{"compound": "B1 Ba2 Ga1 Pt6", "space_group": "R-3m, No. 166", "method": "r2SCAN meta-GGA", "Fermi-level DOS including spin-orbit effects [per eV per atom]": 0.41}
{"compound": "Na2 P2 Si1", "space_group": "Ibam, No. 72", "method": "r2SCAN meta-GGA", "calculated band gap [eV]": 1.16}
{"compound": "B4 Co1 Fe2 Ni1", "space_group": "Pm, No. 6", "system": "Pm order", "method": "TM", "magnetic moment [μB/atom]": 0.23}
{"compound": "Cu4 Y3 Zn2", "space_group": "C2/m, No. 12", "method": "r2SCAN meta-GGA", "density of states at the Fermi level [per eV per atom]": 0.75}